DFT results

Crystal & Symmetry & Theory & Result \\
\hline
Mg$_{4}$Pd$_{2}$Sc$_{5}$ & Pbam & r2SCAN & unit cell volume 470.8 Å³; number of atoms in the cell 22 \\
L12 Ni$_{3}$Pd & Pm$\bar{3}$m & PBE & cell volume V 48.39 Å³; number of atoms in the cell 4 \\